First-principles data

Formula  Space group  System  Theory  Result
BaP₈  P1̄  silicon replacing phosphorus, site 2i at 0.1 0.73 0.96  r²SCAN with HSE06 band edges  ZPL energy for electron capture by the 0 charge state 0.95 eV; Franck–Condon relaxation energy on electron trapping by the 0 charge state 0.24 eV; mean phonon energy ħω for electron capture at q = 0 28 meV; S (Huang–Rhys, lower bound) for e⁻ capture at q = 0 8.7; classical activation energy for non-radiative electron capture by a centre of charge 0 0.52 eV; vertical emission energy for radiative electron capture by the 0 state 0.71 eV
MgZr₅In₃  P6₃/mcm  -  r2SCAN  L* (CIELAB colour) 77; CIELAB a* (+ red, − green) 2; CIE 1976 b* coordinate -1; CIE 1976 a,b chroma 3
LiNbO3-type zinc tin trioxide  R3c  +4.5% uniaxial strain along [1-100], other dimensions held  r2SCAN  ΔE vs. the undeformed cell 21.91 meV atom⁻¹; stress along the uniaxial loading direction (positive for tension) 13.26 GPa
In₃Al₂As₂Sb₃  Imm2  -  vdW-DF3-opt1  computed band gap 0.00 eV